Compound & Space group & Case & Method & Result & expt. \\
\hline
rhombohedral Bi2Te2S & R3m, No. 160 & free-standing 2D crystal, 1 ML & MACE-MPA-0+D3(BJ) (machine-learned potential) & cleavage energy 0.42 J/m² & - \\
PbSb2O6-type SrSb2O6 & P-31m & - & r2SCAN & computed least direct gap 4.03 eV & - \\
cubic AlIn2NaF6 & Fm-3m, No. 225 & - & r²SCAN+rVV10 & energy of formation -2.90 eV per atom & - \\
TiCuGa2 & P4/mmm & - & r2SCAN & phonon-limited resistivity at 300 K along the best direction in r2SCAN 10.13 μΩ cm; ratio of the highest to the lowest resistivity by direction in r2SCAN 1.44; phonon-limited resistivity at 77 K by Ziman's formula 1.73 μΩ cm; rise of the phonon-limited resistivity with temperature at 300 K in r2SCAN 0.37 % per K; Drude lifetime of the electrons at 300 K in r2SCAN 16.9 fs; plasma energy in r2SCAN 4.77 eV & - \\
tetragonal WAg2Se4 & I-42m, No. 121 & - & r²SCAN+rVV10 & net moment 0.00 μB per atom & - \\
trigonal RhK2C6Sb2 & P-3m1, No. 164 & - & r²SCAN+rVV10 & energy of formation -0.21 eV per atom & - \\
tetragonal Bi2Ba4O & I4mm, No. 107 & - & PBEsol, quasi-harmonic to first order & mean linear thermal expansion at 300 K by PBEsol 14.2 10⁻⁶/K; mean linear thermal expansion from 300 to 1000 K by PBEsol 14.4 10⁻⁶/K; mean Grüneisen parameter at 300 K by PBEsol 1.23; thermal pressure coefficient at 300 K by PBEsol 1.37 MPa/K & - \\
CsLuOF2 & P4/mmm & - & r²SCAN+rVV10 & energy of formation -3.56 eV per atom & - \\
trigonal Nb3Pb2TlO10 & P3m1, No. 156 & - & r2SCAN & energy of formation -2.35 eV per atom & - \\
TeO2 & P21/c & - & r²SCAN+rVV10 & density 5.77 g/cm³; energy above competing phases 11 meV/atom; cohesive energy 3.84 eV/atom & TeO2 (P41212): cohesive energy 3.57 eV per atom (heats of formation); TeO2 (α (paratellurite), P41212): density 6 g/cm³ (single crystal) \\
rhombohedral PtLiH2 & R-3m, No. 166 & - & PBEsol & phonon-limited resistivity at 300 K along the best direction 3.04 μΩ cm; ratio of the highest to the lowest resistivity by direction 136.08; resistivity at 300 K of a square wire 8 nm wide 8.6 μΩ cm & - \\
orthorhombic AlMgGe & Pnma, No. 62 & - & r2SCAN & net moment 0.00 μB per atom & - \\